Q: What does r2SCAN give for CoPtSi4 in P4/mmm (at 6 GPa)?
A: The a-axis lattice constant is 3.769 Å, the c lattice constant is 5.766 Å, the crystal density is 7.428 g/cm3, the average nearest-neighbour interatomic distance is 2.318 Å, the min. Pt–1NN distance is 2.461 Å and the maximum distance from Pt to its first-shell neighbors is 2.461 Å.

Q: What does PBE0 give for Ag2MoI4O14 in C2/c?
A: The a-axis lattice constant is 12.700 Å, the length of lattice vector b is 5.807 Å, the c lattice constant is 17.720 Å and the lattice angle β is 99.04 degrees.